Simulation summary

Formula  Functional  Energy from the start [eV]
Si: silicon with 4 C added, structure 9ecbe0  Ours   (PBEsol)  -5.67